First-principles data

Crystal	Space group	Case	Theory	Result
elemental sulfur	P3_221, No. 154	+4.5% (11-20) biaxial strain	LDA	hole mass (harmonic mean over directions) 1.564 m_e
C10H10Br4N2Pt	C2/m, No. 12	-	PET-MAD-S 1.6+D3(BJ) (machine-learned potential)	energy of formation -0.21 eV/atom
ordered RuBr0.5Cl2.5	Pmmn, No. 59	-	r2SCAN+rVV10	states at the Fermi level per eV per atom of its element (Ru 4d) 1.42; states at the Fermi level per eV per atom of its element (Br 4p) 0.38; states at the Fermi level per eV per atom of its element (Cl 3p) 0.27
Ag4Pt	R-3m, No. 166	-	r2SCAN	absorption of a small sphere in water (400 to 700 nm) 32 μm²/μm³; absorption of a small sphere in water (700 to 1350 nm) 1.9 μm²/μm³
ZnIn2SeS3	P2/m	-	r2SCAN+rVV10	electron mass within layers 0.18 m_e; electron density of states mass 0.18 m_e; effective density of conduction states at 300 K 2e+18 per cm³; distance to the next conduction band 0.25 eV; hole mass 0.63 m_e; hole mass within layers 0.44 m_e
Y6AsSe5	C2/m	(010) surface, 18.1 Å film	r2SCAN	work function 2.62 eV
CoNiPd	C2/m, No. 12	-	r2SCAN	net moment 1.01 μB/atom
BaLa2SnO6	R-3	-	PBEsol	lowest optical phonon at the zone centre (negative if imaginary) 79.41 cm⁻¹
Au2CTa2	R-3m, No. 166	-	PBEsol	bulk modulus 211 GPa
BaSr2Al5	P63/mmc	-	r2SCAN	mean Bader basin volume (Ba) 30.9 Å³; mean Bader basin volume (Sr) 20.9 Å³; mean Bader basin volume (Al) 29.1 Å³
triclinic DCPA	P1, No. 1	mobile electrons	HSE06 + SOC	highest power factor over relaxation time (300 K) 3.0 ×10¹⁰ W/(m K² s); highest power factor over relaxation time (600 K) 8.3 ×10¹⁰ W/(m K² s); highest power factor over relaxation time (900 K) 15 ×10¹⁰ W/(m K² s)
Nb3P	I-4, No. 82	-	r2SCAN	shear modulus 78 GPa; Young's modulus 207 GPa